Calculated properties

compound	space group	method	remark	B/G	longitudinal elastic wave velocity (vl) [km/s]	transverse acoustic velocity [km/s]	Debye sound velocity vD [km/s]	Debye temperature (ΘD) [K]	minimum lattice contribution to the thermal conductivity [W/m-K]
Zr6PtGa	Pm-3	DFT (r2SCAN)	metallic, and in good metals electrons carry most of the heat	2.61	4.63	2.33	2.61	285	0.69
PrNi3In6	Pmmn	DFT (r2SCAN)	metallic, and in good metals electrons carry most of the heat	1.96	4.17	2.30	2.56	282	0.66
Sc5AuIn4	P4/mmm	DFT (r2SCAN)	metallic, and in good metals electrons carry most of the heat	2.37	4.18	2.17	2.43	259	0.61
CH3O3PPb	R-3	r2SCAN+rVV10	-	1.38	2.74	1.66	1.84	227	0.58